At the LDA level, GeSn (Pmna, no. 53) shows a unit cell volume of 216.7 Å³ and a number of formula units Z of 4.
According to PBEsol, CoCuAg2 (P4/mmm, no. 123) has a unit cell volume of 55.45 Å³, a number of atoms in the cell of 4 and a volume per atom of 13.86 Å³.
At the r2SCAN+D4 level, Sb3Te4 (R-3m) shows a unit cell volume (hexagonal axes, Z = 3) of 676.8 Å³.
At the r2SCAN+rVV10 level, SrAtF (P4/nmm) shows a cell volume of 168.7 Å³, a number of formula units Z of 2 and a volume per atom of 28.12 Å³.